First-principles data

compound & symmetry & case & method & result \\
\hline
Sn$_{6}$Mn$_{6}$Hf & #191 & neutral Sn monovacancy, Wyckoff 2d, x = 1/3, y = 2/3, z = 0.5, tin-rich growth & r²SCAN & formation energy of the unrelaxed defect 1.67 eV; net magnetic moment change Δμ 2.6 μB \\
InMgY & #189 & neutral Mg monovacancy, Mg-rich & r²SCAN & formation energy of the unrelaxed defect 1.65 eV \\
FeBiBa$_{2}$Se$_{5}$ & #62 & neutral Ba monovacancy, Ba-rich & r²SCAN+rVV10 & formation energy of the unrelaxed defect 7.49 eV; net magnetic moment change Δμ 0.0 μB \\
Au$_{2}$Sc & #139 & neutral Sc monovacancy, Sc-rich & r²SCAN & formation energy of the unrelaxed defect 3.85 eV; net magnetic moment change Δμ 0.0 μB \\